Computed values

DFT (PBEsol) run on Ba2ErCu3 [P3m1] finished: volume of the unit cell = 178.5 Å³, number of atoms in the cell = 6, volume per atom = 29.75 Å³
r²SCAN+rVV10 run on Mn2AlN3 [P-3m1] finished: unit-cell volume = 53.52 Å³, number of atoms in the cell = 6
r2SCAN meta-GGA run on K3BSb2 [C2/c] finished: unit cell volume (Z = 4) = 889.1 Å³
PBE+D3(BJ) run on wurtzite ZnS [P63mc] finished: cell volume V (Z = 2) = 78.33 Å³
HSE06 hybrid DFT run on KTaO3 [Pm-3m] finished: volume of the unit cell (Z = 1) = 63.34 Å³
MACE-MPA-0 (machine-learned potential) run on RbCuO2 [P2_1/m] finished: unit cell volume (8 atoms) = 160.6 Å³, volume per atom = 20.07 Å³
PET-MAD-S 1.6 (machine-learned potential) run on Zn4Bi2S [P4/mmm] finished: unit cell volume = 171.4 Å³, number of formula units Z = 1
AM05 run on Ni2Ge (dinickel germanide) [P6_3/mmc] finished: volume of the conventional unit cell (Z = 2) = 68.39 Å³, volume per atom = 11.40 Å³